Ag2 Ge1 Mg1 Te4 (I-42m), holes
functional: HSE06 + spin-orbit coupling
Seebeck coefficient α for a doping density of 1e+18/cm³ at 600 K: 530 μV/K
Seebeck coefficient α for a doping density of 1e+19/cm³ at 600 K: 344 μV/K
Seebeck coefficient α for a doping density of 1e+20/cm³ at 600 K: 178 μV/K
Seebeck coefficient α for a doping density of 1e+21/cm³ at 600 K: 74 μV/K

Al20 Gd1 V2 (Fd-3m)
functional: r²SCAN
11 component of the elastic stiffness tensor in Voigt notation: 179 GPa
12 component of the elastic stiffness tensor in Voigt notation: 62.3 GPa
44 component of the elastic stiffness tensor in Voigt notation: 71.0 GPa

S4 Sc2 Sr1 (Pnma), holes
functional: r²SCAN + spin-orbit coupling
Seebeck coefficient α for a doping density of 1e+18/cm³ at 900 K: 670 μV/K
Seebeck coefficient α for a doping density of 1e+19/cm³ at 900 K: 472 μV/K
Seebeck coefficient α for a doping density of 1e+20/cm³ at 900 K: 281 μV/K
Seebeck coefficient α for a doping density of 1e+21/cm³ at 900 K: 126 μV/K

Au1 Ge2 Zr2 (P4/mbm)
functional: r²SCAN
ε2 at 3 eV excluding the intraband (Drude) term: 18
ε2 at 5 eV excluding the intraband (Drude) term: 12

Er3BeCrS7 (P63)
functional: r²SCAN
largest sphere-integrated spin magnetic moment (4f moments omitted): 2.62 μB
average spin splitting within 1 eV below the valence band maximum: 0.016 eV
splitting between spin-up and spin-down bands averaged over the bottom 1 eV of empty states: 0.020 eV
total energy of the lowest non-AM ordering minus that of the lowest AM ordering: 0.0 meV per magnetic atom

Al1 Mg2 Pd2 (C2/c)
functional: r²SCAN
absorption cross section per unit volume of a small sphere in water from 400 to 700 nm: 20 μm²/μm³
absorption cross section per unit volume of a small sphere in water from 700 to 1350 nm: 3.9 μm²/μm³

Ti2CrNi (P4/mmm)
functional: r²SCAN
closest Ti–Cr contact distance: 2.61 Å
closest Ti–Ni contact distance: 2.62 Å

ordered In0.75Ga0.25N(001) surface (Cm), terminated by a half layer of In, with In and N beneath and, on the other side, terminated by a half layer of In, with N beneath
functional: r²SCAN
avg. surface energy γs: 2.18 J m⁻²
directionally averaged mean tensile surface stress f: 0.0 N/m

KCo(HCO2)3 (P6322)
functional: r²SCAN+U and HSE06
frequency of the most intense IR-active phonon: 1580 cm^-1
maximum IR mode intensity: 2877 km/mol
total IR intensity: 6728 km/mol
frequency of the highest polar LO mode: 3033 cm^-1

Fe2 Mn1 O24 P6 Ti3 (P1)
functional: r²SCAN+U
electron effective mass along an axis tilted 2 degrees from [111]: 26 mₑ

MnP-type WP, +2% strain along the [100] axis, no transverse cell relaxation
functional: HSE06
calculated band-gap energy: 0.00 eV
experiment: unstrained WP (B31, Pnma): band gap 0 eV (a metal, no gap)

Al8 Ir1 Ni1 Pt4 (P2/m)
functional: PET-OMat-S (machine-learned potential)
average volume per atom: 15.3 Å^3/atom

La2 Pt3 Rh1 Sb4 (P-4m2)
functional: r²SCAN
mean Bader basin volume V_Bader of La: 22.9 Å³
mean Bader basin volume V_Bader of Rh: 21.0 Å³
mean Bader basin volume V_Bader of Pt: 24.5 Å³
mean Bader basin volume V_Bader of Sb: 21.9 Å³

Br5 Rb2 Tl1 (I4mm)
functional: r²SCAN+rVV10 shifted to the HSE06 gap
n(0): 1.90
ε∞: 3.59
index of refraction n for 589 nm light: 2.07
static electronic birefringence: 0.145
birefringence value (Δn) at λ = 589 nm: 0.248
direct optical absorption onset E_onset at 1 μm⁻¹: 2.38 eV

Hf1 N1 Nb1 (P3m1)
functional: r²SCAN
ε2 at 3 eV excluding the intraband (Drude) term: 16
ε2 at 5 eV excluding the intraband (Drude) term: 7.9

Al1 Sc1 Se5 Sr2 (Cmc21), holes
functional: HSE06 + spin-orbit coupling
Seebeck coefficient α for a doping density of 1e+18/cm³ at 600 K: 600 μV/K
Seebeck coefficient α for a doping density of 1e+19/cm³ at 600 K: 404 μV/K
Seebeck coefficient α for a doping density of 1e+20/cm³ at 600 K: 218 μV/K
Seebeck coefficient α for a doping density of 1e+21/cm³ at 600 K: 72 μV/K

Al4 Co2 Ta1 Ti1 (Pmm2), +1.5% (010) biaxial strain
functional: PET-OMat-S (machine-learned potential)
elastic strain energy: 4.422 meV/atom
⟨σ∥⟩ (tension positive): 3.139 GPa

Ac2MnFeO6 (Cmmm)
functional: r²SCAN+U
energy above the ground-state hull: 33 meV/atom
crystallographic density Dx: 8.71 g/cm^3
formation energy with SOC: -2.896 eV atom⁻¹

Ir2O3 (P21/c)
functional: r²SCAN
calculated band-gap energy: 0.00 eV

Be1 Bi2 Cs4(10-11) surface (R-3m)
functional: r²SCAN+rVV10
E_surf: 0.21 J m⁻²

Ag5 Ba2 La1 S6 (C2/m)
functional: TASK
calculated largest gap near EF: 2.386 eV
calculated energy gap between occupied and unoccupied states: 2.386 eV

Mg4SSe2Te (I-42m)
functional: SCAN0
average volume per atom: 26.5 Å^3/atom

HoNiPb5 (Cm)
functional: r²SCAN
average volume per atom: 26.9 Å^3/atom

K4PaU3O12 (Im-3m)
functional: r²SCAN+U
mean atoms-in-molecules (AIM) charge on K: 0.85 e
mean atoms-in-molecules (AIM) charge on Pa: 2.96 e
mean atoms-in-molecules (AIM) charge on U: 2.84 e
mean atoms-in-molecules (AIM) charge on O: -1.24 e